Calculated properties

With PBEsol, we obtain for LuYTa2O8 (P2, #3) a bulk modulus of 154 GPa.